Computed values

| crystal | functional | remark | Schottky barrier Φn [eV] | Schottky barrier Φp [eV] |
|---|---|---|---|---|
| V₂GaC(0001) [P6₃/mmc] on an InGaZnO₄(11-20) [R3m] substrate | r²SCAN+rVV10 with HSE06 band edges | this method failed a lab check: a barrier's change between two metals on one substrate | -0.18 | 3.16 |
| HfSi₂(010) [Cmcm] on a Ba₂SnO₄(001) [I4/mmm] substrate | r²SCAN+rVV10 with HSE06 band edges | this method failed a lab check: a barrier's change between two metals on one substrate | 1.72 | 2.71 |